At the DFT-r2SCAN level, Sc2ZnC (P63/mmc) shows an energy of formation of -0.45 eV per atom.

At the SCAN level, Mn2FePdNi2 (P3m1) shows a density of states within about 0.2 eV of the Fermi level of 0.639 states/eV per atom, a spin polarisation near the Fermi level of -56.81 % and a largest spin moment on one atom of 3.785 μB.

According to DFT-r2SCAN, CoCuZnGa (P4mm) has a states at the Fermi level of 0.34 per eV per atom.

According to r²SCAN+rVV10, Y8Ge3BiTe4 (R-3m) (remark: metallic, and in good metals electrons carry most of the heat) has a bulk over shear modulus of 1.52, a longitudinal sound speed of 4.51 km/s, a transverse sound speed of 2.67 km/s, a mean sound speed of 2.96 km/s, a Debye temperature of 289 K and a minimum lattice thermal conductivity of 0.59 W/(m K).

At the DFT-r2SCAN level, β-Dy2B4O9 shows a distance to the next valence band of 0.09 eV.

According to DFT-r2SCAN, MgPdCu4 (F-43m) has a colour CIELAB (L*) of 84, a colour CIELAB (a*) of -1, a colour CIELAB (b*) of 3 and a colour CIELAB (C*) of 3.

At the DFT-r2SCAN level, Y2Rh5AlB2 (P4/mbm) shows an absorption of a small sphere in water (400 to 700 nm) of 14 μm²/μm³ and an absorption of a small sphere in water (700 to 1350 nm) of 6.4 μm²/μm³.

At the DFT-r2SCAN level, BeAl2S4 (I-4) shows an electron density of states mass of 0.43 m_e, an effective density of conduction states at 300 K of 7.2e+18 per cm³, a distance to the next conduction band of 0.00 eV, a hole mass of 1.4 m_e, a hole density of states mass of 6.6 m_e and an effective density of valence states at 300 K of 4.2e+20 per cm³.

According to MS1, ordered ZnS0.5Te0.5 (C2) has a volume of 24.0 Å³ per atom.

According to DFT-r2SCAN, Bi8Cu7S15 (Pm) has an energy of formation of -0.31 eV per atom.

According to r²SCAN+rVV10, AlSe (P63/mmc) has a rms displacement at 298 K (Al, c) of 0.119 Å, a rms displacement at 298 K (Al, perpendicular to c) of 0.115 Å, a rms displacement at 298 K (Se, c) of 0.135 Å and a rms displacement at 298 K (Se, perpendicular to c) of 0.103 Å.

At the DFT-HSE06 level, Ni incorporated on the In site in glassy indium-gallium-zinc-oxygen (14.3 at.% In, 14.3 at.% Ga, 14.3 at.% Zn and 57.1 at.% O) (remark: this method missed its lab check; a learned potential made the glass) shows a standard deviation over sites of the vertical level above valence band (charge -1 to 0) of 0.23 eV.

According to DFT-r2SCAN, Ba2CePtO6 (Fm-3m) has a strongest infrared line of 547 cm-1, a strongest infrared line's intensity of 8243 km/mol, a total infrared intensity of 11088 km/mol and a highest polar longitudinal frequency of 683 cm-1.

According to DFT-r2SCAN, TaNbNiPd (P4mm) has a bulk modulus of 212 GPa.

According to r²SCAN+rVV10, glassy silicon-carbon-nitrogen (45 at.% Si, 25 at.% C and 30 at.% N, 2.381 g/cc) (remark: a learned potential made the glass) has a harmonic heat capacity (500 K) of 1.01 J/(g K) and a harmonic heat capacity (600 K) of 1.07 J/(g K).

At the DFT-r2SCAN level, Ti3Ge2 (P4/mbm) shows an energy of formation of -0.70 eV per atom.

According to DFT-HSE06, Mg incorporated on the Hf sublattice next to Y incorporated on the Hf sublattice in ordered Hf0.5Zr0.5O2 (Pc) (ordered alloy) (remark: Mg_Hf–Y_Hf can rearrange into a lower defect; the host may rearrange around Mg_Hf(0)) has a binding energy (positive if they attract) (between neutral defects) of 1.21 eV.

At the DD-RSH-CAM with spin-orbit coupling level, BiIn2GaS6 (P21/m) shows a calculated excess of the least direct gap over the band gap by DD-RSH-CAM of 0.06 eV.

At the r²SCAN+D3(BJ) level, CsRbScInO4 (P2/m) shows a static permittivity of 17.4.

According to r²SCAN+rVV10, Cd2PtBr8 (C2/m) has a field gradient Vzz (Cd) of 9.11 ×10²¹ V/m² and a field gradient's asymmetry (Cd) of 0.25.

According to r²SCAN+rVV10, CHN5O3 (Cc) has an electron mass (at 17° from a) of 11 m_e, an electron mass (along b) of 12 m_e and an electron mass (at 17° from the normal to the ab plane) of 27 m_e.

According to r²SCAN+rVV10, LiBeGaCl4 (P21/m) has a hole density of states mass of 1.8 m_e, an effective density of valence states at 300 K of 6.1e+19 per cm³ and a distance to the next valence band of 0.03 eV.

At the DFT-r2SCAN level, Ni2S3 (nickel(III) sulfide) (R-3) shows a mean Bader basin volume (Ni) of 9.5 Å³ and a mean Bader basin volume (S) of 19.8 Å³.

At the r²SCAN+rVV10 level, CaGa2Cl8 (C2/m) shows an energy of formation of -1.77 eV per atom.

According to DFT-HSE06, a (0001) slab of YI3 (yttrium iodide) (R-3) (3 I termination above 2 Y, from the bulk band edges) has a surface electron affinity of 3.32 eV.

According to r²SCAN+rVV10, C16H12K2O6 (P21/c) has an energy above hull of 178 meV/atom, a cohesive energy of 5.21 eV/atom and a density of 1.67 g/cm³.

According to DFT-r2SCAN, Sc2W2C3 (C2/m) has an electrons per atom (filled shells, Sc 3d) of 1.8, a band centre from the Fermi level (filled shells, Sc 3d) of -2.84 eV, an electrons per atom (filled shells, W 5d) of 4.8, a band centre from the Fermi level (filled shells, W 5d) of -3.77 eV, an electrons per atom (filled shells, C 2p) of 3.3 and a band centre from the Fermi level (filled shells, C 2p) of -4.18 eV.

At the DFT-HSE06 level, Ag2Ga2Se3S (C2) shows a calculated band gap of 1.65 eV.

According to r²SCAN+rVV10, Fm-3m Al (110) deposited on Fm-3m Co2MnAl (110), lattice match 3 has a work of separation of 3.06 J/m², a shortest distance across of 2.35 Å and a contact potential of -0.575 eV.

At the r²SCAN with HSE06 band edges level, a-ZrO2 with a crystalline Zr3Nb overlayer, with 4.5 interfacial O atoms per nm² (remark: a learned potential made the glass; doubtful) shows a hole barrier of 4.265 eV.

At the r²SCAN with HSE06 band edges level, Ge on P's site in β-ZnP2 (P21/c) (site 4e at 0.08 0.74 0.89) (remark: further charges may be stable) shows an emission width at 300 K (hole capture at charge -1) of 0.21 eV.

At the HSE06 + SOC level, free carriers (electrons) in Sr4Ti5Si4O22 (C2/m) shows a highest power factor over relaxation time (300 K) of 5.3 ×10¹⁰ W/(m K² s), a highest power factor over relaxation time (600 K) of 10 ×10¹⁰ W/(m K² s) and a highest power factor over relaxation time (900 K) of 14 ×10¹⁰ W/(m K² s).